{"compound": "ScHf₅S₈", "space_group": "Cm, no. 8", "method": "r2SCAN meta-GGA", "unit-cell volume [Å³]": 540.7, "number of atoms in the cell": 28, "volume per atom [Å³]": 19.31}
{"compound": "Cd₃S₂Se", "space_group": "Immm, no. 71", "method": "PET-OMAD-S (machine-learned potential)", "unit-cell volume [Å³]": 247.2, "number of atoms in the cell": 12, "volume per atom [Å³]": 20.60}
{"compound": "YAgMg", "space_group": "P-62m", "method": "SevenNet-l3i5 (machine-learned potential)", "remark": "doubtful: it relaxed to a cell whose proportions differ from the given one's by over 8%", "unit cell volume [Å³]": 215.3, "number of formula units Z": 3}
{"compound": "BaSr₂MgBi₂O", "space_group": "I4mm, no. 107", "method": "DFT (PBEsol)", "unit cell volume (14 atoms) [Å³]": 432.5}
{"compound": "Sc₃Hf₂TaRu₆", "space_group": "Cmmm, no. 65", "method": "SevenNet-l3i5 (machine-learned potential)", "unit cell volume (24 atoms) [Å³]": 395.9}
{"compound": "MgRhN", "space_group": "P4/mmm", "method": "r2SCAN meta-GGA", "conventional cell volume [Å³]": 36.65, "number of atoms in the cell": 3, "volume per atom [Å³]": 12.22}
{"compound": "LiTa₃O₈", "space_group": "P2, no. 3", "method": "r2SCAN meta-GGA", "volume of the unit cell [Å³]": 136.7, "number of atoms in the cell": 12}
{"compound": "Zr₈Co₃Cu", "space_group": "C222, no. 21", "method": "EAM (force field)", "conventional cell volume [Å³]": 435.3, "number of formula units Z": 2}
{"compound": "Ba₂TiSnO₆", "space_group": "Pmm2, no. 25", "method": "DFT (PBE)", "unit cell volume [Å³]": 140.8, "number of atoms in the cell": 10}
{"compound": "Na₈Ba₂Bi₃Sb", "space_group": "Pm, no. 6", "method": "DFT (PBEsol)", "unit cell volume [Å³]": 445.6, "number of atoms in the cell": 14, "volume per atom [Å³]": 31.83}
{"compound": "AgCu₂Sc₃TeSe₅", "space_group": "P31m, no. 157", "method": "r2SCAN meta-GGA", "volume of the conventional unit cell (Z = 1) [Å³]": 273.6}
{"compound": "K₃GaO₃", "space_group": "P6₃/m, no. 176", "method": "HSE06 hybrid DFT", "unit cell volume (Z = 2) [Å³]": 287.3}
{"compound": "wurtzite aluminum antimonide", "method": "DFT (PBE)", "cell volume V (Z = 2) [Å³]": 120.4}
{"compound": "Be₂Si₂SbAs₃", "space_group": "C2, no. 5", "method": "SevenNet-l3i5 (machine-learned potential)", "cell volume (16 atoms) [Å³]": 329.5, "volume per atom [Å³]": 20.59}
{"compound": "YCuOS", "space_group": "Pmmn, no. 59", "method": "r2SCAN meta-GGA", "cell volume [Å³]": 137.0, "number of formula units Z": 2, "volume per atom [Å³]": 17.12}
{"compound": "calcium metavanadate (CaV₂O₆)", "space_group": "C2/m, no. 12", "method": "PET-MAD-S 1.6 (machine-learned potential)", "cell volume (Z = 2) [Å³]": 260.3, "volume per atom [Å³]": 14.46}
{"compound": "TmAu₂", "space_group": "I4/mmm, no. 139", "method": "DFT (PBE)", "cell volume (Z = 2) [Å³]": 123.2, "volume per atom [Å³]": 20.53}
{"compound": "nickel(II) selenide (NiSe)", "space_group": "R3̄m, no. 166", "method": "DFT (PBE)", "cell volume V (hexagonal axes) [Å³]": 93.40, "number of atoms in the cell": 6}
{"compound": "FeCoPd₂As₂", "space_group": "P4̄m2, no. 115", "method": "MACE-MPA-0 (machine-learned potential)", "volume of the conventional unit cell [Å³]": 83.92, "number of atoms in the cell": 6}
{"compound": "C", "space_group": "R-3m", "method": "DFT-LDA", "remark": "doubtful: the cell's symmetry or starting geometry may have kept it from a lower structure", "unit cell volume (hexagonal axes, 12 atoms) [Å³]": 106.2}
{"compound": "Ca3Zn", "space_group": "Pnma", "method": "DFT (PBEsol)", "unit cell volume (Z = 4) [Å³]": 524.9}
{"compound": "HfNiAs₂", "space_group": "P3̄m1, no. 164", "method": "r2SCAN+rVV10", "unit cell volume (4 atoms) [Å³]": 66.28, "volume per atom [Å³]": 16.57}
{"compound": "NiIn₂O₅", "space_group": "P1̄, no. 2", "method": "r2SCAN+U", "unit cell volume (Z = 8) [Å³]": 764.8}
{"compound": "TaMo", "space_group": "Cmmm, no. 65", "method": "EAM (force field)", "unit cell volume [Å³]": 66.55, "number of formula units Z": 2}